Calculated properties

1. non-crystalline Te-Sb-Ge (33 at.% Sb and 13 at.% Ge, balance Te): r²SCAN with HSE06's shift (remark: a learned potential made the glass) n (λ = 1550 nm) 5.160
2. C16H28N10NiO10 in #2: r²SCAN+rVV10 energy above the ground-state hull 188 meV/atom, E_coh 4.57 eV atom⁻¹, calculated density 1.69 g/cm^3
3. Mg3Zn in #63: DFT (r2SCAN) g(EF) 0.34 per eV per atom
4. Ga5As2Sb3 in #119, uniaxially strained by +0.8% along [110]: hybrid DFT (HSE06) calculated band-gap energy 0.7 eV
5. Ba2Zr2N5 in #123, in the Ba2Zr2O5 lattice: SevenNet-0 (machine-learned potential) G_Hill 34.73 GPa, modulus of elasticity (Hill average) 94.65 GPa, elastic modulus C11 181.0 GPa, elastic modulus C12 143.1 GPa, elastic modulus C13 88.21 GPa, elastic modulus C33 111.4 GPa
6. Sr2SbBr in #166: DFT-PBEsol elastic modulus C13 16.84 GPa, elastic modulus C33 28.91 GPa, elastic modulus C44 16.11 GPa, Poisson's ratio from the Hill-averaged bulk and shear moduli 0.259, longitudinal wave speed cL in a polycrystal 3.151 km/s, polycrystalline shear wave velocity 1.798 km/s
7. K5AgCl6 in #12: r²SCAN+rVV10 electron effective mass for density of states calculations 0.49 m_e, conduction band effective density of states Nc at room temperature 8.6e+18 per cm³, energy offset of the second conduction band from the first 2.51 eV, hole eff. mass 17 m_e, m*_DOS,h 16 m_e, hole effective density of states (Nv) at room temperature 1.6e+21 per cm³
8. CaY2HfP4 in P2/m, neutral Y vacancy (site 2 of 2), 32-atom cell: DFT (r2SCAN) mean outward relaxation of the nearest neighbours around the defect -0.037 angstrom, maximum host-atom displacement Δr_max 0.093 angstrom